When NiO (R-3m, rhombohedral) is calculated with PET-OMat-S (machine-learned potential), the cell volume V (hexagonal axes) is 56.59 Å³, the number of atoms in the cell is 6 and the volume per atom is 9.431 Å³.

When PbSe (F-43m, cubic) is calculated with GAM, the cell volume V is 344.8 Å³ and the number of formula units Z is 4.

When Au3Al8 (Cmmm, orthorhombic) is calculated with r2SCAN, the cell volume is 392.5 Å³ and the number of formula units Z is 2.

We ran r2SCAN on LiMg2Pt (Fm-3m, cubic) and found that its unit cell volume (Z = 4) is 259.8 Å³.

We ran PBE on Tb3Co2Si3 (Cmcm, orthorhombic) and found that its volume of the conventional unit cell is 587.5 Å³ and its number of formula units Z is 4.

We ran r2SCAN+rVV10 on MoP3S2 (R-3m, rhombohedral) and found that its conventional cell volume (hexagonal axes) is 719.3 Å³ and its number of formula units Z is 6.

We ran GFN1-xTB (tight binding) on TiW6 (Fmmm, orthorhombic) and found that its conventional cell volume is 466.8 Å³ and its number of atoms in the cell is 28.

When L12 Pd3Au (Pm-3m) is calculated with r2SCAN, the unit-cell volume is 62.28 Å³, the number of formula units Z is 1 and the volume per atom is 15.57 Å³.

We ran MACE-MPA-0+D3(BJ) (machine-learned potential) on Al3P2As (P3m1) and found that its cell volume (Z = 1) is 125.6 Å³.

We ran HSE06 on YAlSiSe (P3m1, trigonal) and found that its unit-cell volume (4 atoms) is 95.36 Å³ and its volume per atom is 23.84 Å³.

We ran r2SCAN on Ba5Nb5O14 (P2/m, monoclinic) and found that its cell volume V is 344.2 Å³ and its number of atoms in the cell is 24.

We ran r2SCAN+U on K2NiPtF6 (P4/m, tetragonal) and found that its cell volume V (Z = 1) is 144.7 Å³.